Computed values

Task: estimate the DFT-r2SCAN result for B2 CoTi.
Answer: formation energy of the most stable exchange antisite pair 2.48 eV

Task: estimate the r2SCAN+rVV10 result for Tl2HgSiTe4 [I-42m].
Answer: formation energy of the most stable exchange antisite pair 0.46 eV